Calculated properties

* ZnCd2 [Fm-3m, no. 225]: PET-OMat-S (machine-learned potential) conventional cell volume (Z = 4) 272.4 Å³